First-principles data

Task: estimate the DFT (r2SCAN) result for NiPt2Ag (R-3m).
Answer: n(Ni 3d) per atom summed over filled states 8.7, DOS-weighted average of E − E_F over occupied Ni 3d states -2.45 eV, n(Pt 5d) per atom summed over filled states 9.0, DOS-weighted average of E − E_F over occupied Pt 5d states -3.45 eV, n(Ag 4d) per atom summed over filled states 9.8 and DOS-weighted average of E − E_F over occupied Ag 4d states -4.79 eV